Simulation summary

Within r2SCAN+rVV10, harmonic, Bi1 O4 Sc1 (P2/c, monoclinic) is found to have an upper-to-lower edge frequency ratio of the lowest phonon band gap (r2SCAN, 1 if no gap) of 1, a r2SCAN ZPE of 65.3 meV/atom and a S_vib(298 K, r2SCAN) of 114.6 J/(mol K).
Within r2SCAN meta-GGA, P1 Sc2 Te1 (R3m, rhombohedral) is found to have a convex hull distance ΔE_hull of 78 meV/atom, an atomisation energy per atom of 4.97 eV per atom, a density of states at the Fermi level of 0.53 per eV per atom, a band value of the electronic specific heat coefficient of 5.04 mJ/(mol K²), a theoretical density of 4.70 g/cm3 and a heat of formation with spin-orbit effects included of -1.534 eV per atom.
Ca3 Sn12 Sr1 (P4/mmm, tetragonal) was studied in r2SCAN meta-GGA, where its convex hull distance ΔE_hull equals 61 meV/atom, its atomisation energy per atom equals 3.31 eV per atom, its density of states at the Fermi level equals 0.25 per eV per atom, its band value of the electronic specific heat coefficient equals 9.6 mJ/(mol K²), its theoretical density equals 6.26 g/cm3 and its heat of formation with spin-orbit effects included equals -0.360 eV per atom.
Within r2SCAN meta-GGA, Co1 Ge2 Ir1 Y1 (I-4m2, tetragonal) is found to have a convex hull distance ΔE_hull of 23 meV/atom, an atomisation energy per atom of 5.43 eV per atom, a density of states at the Fermi level of 0.47 per eV per atom, a band value of the electronic specific heat coefficient of 5.50 mJ/(mol K²), a theoretical density of 9.64 g/cm3 and a heat of formation with spin-orbit effects included of -0.679 eV per atom.
Within PBEsol+DMFT, Co4 Pd1 (R-3m, rhombohedral) is found to have an electronic specific-heat coefficient γ of 97.30 mJ/(mol K²).
Au3 Ga4 La2 Mg1 (P-4m2, tetragonal) was studied in r2SCAN meta-GGA, where its convex hull distance ΔE_hull equals 35 meV/atom, its atomisation energy per atom equals 3.84 eV per atom, its density of states at the Fermi level equals 0.43 per eV per atom, its band value of the electronic specific heat coefficient equals 10.2 mJ/(mol K²), its theoretical density equals 9.22 g/cm3 and its heat of formation with spin-orbit effects included equals -0.748 eV per atom.
Sc3NiSi3 (C2/m) was studied in ab initio molecular dynamics (r2SCAN, at a learned potential's melting point), where its ΔH_fus (AIMD) equals 245.7 kJ/mol, its solid-to-liquid volumetric change at the melting point equals 8.1 %, its volume per atom of the crystalline phase at the predicted melting temperature (DFT-MD) equals 17.88 Å3/atom, its DFT-MD liquid density ρL at the computed Tm equals 3.41 g/cm3, its average atomic diffusion coefficient in the melt at the calculated melting point (AIMD) equals 2.5 10⁻⁵ cm²/s and its AIMD density of states at the Fermi level of the liquid at the calculated melting point equals 0.65 per eV and atom.
Ca1 Mg3 Rh1 (P2_1/m, monoclinic) was studied in r2SCAN meta-GGA, where its convex hull distance ΔE_hull equals 68 meV/atom, its atomisation energy per atom equals 2.79 eV per atom, its density of states at the Fermi level equals 0.44 per eV per atom, its band value of the electronic specific heat coefficient equals 5.15 mJ/(mol K²) and its theoretical density equals 3.15 g/cm3.
Al2 Ge1 Ru3 (P2/m, monoclinic) was studied in PBEsol+DMFT, where its electronic specific-heat coefficient γ equals 10.062 mJ/(mol K²).
Within PBEsol+DMFT, VTiSi4 (F222) is found to have an electronic specific-heat coefficient γ of 5.712 mJ/(mol K²).
Cu1 Gd2 K1 S4 (Cmcm, orthorhombic) was studied in r2SCAN meta-GGA, where its molar heat capacity at constant volume at 50 K equals 60.0 J/(mol K), its molar heat capacity at constant volume at 100 K equals 124.0 J/(mol K), its molar heat capacity at constant volume at 200 K equals 172.8 J/(mol K), its molar heat capacity at constant volume at 298 K equals 186.4 J/(mol K), its molar heat capacity at constant volume at 600 K equals 196.0 J/(mol K) and its molar heat capacity at constant volume at 1000 K equals 198.4 J/(mol K).
CaCuSi (P63/mmc) was studied in r2SCAN meta-GGA, where its convex hull distance ΔE_hull equals 12 meV/atom, its atomisation energy per atom equals 3.97 eV per atom, its density of states at the Fermi level equals 0.62 per eV per atom, its band value of the electronic specific heat coefficient equals 4.38 mJ/(mol K²) and its theoretical density equals 3.63 g/cm3.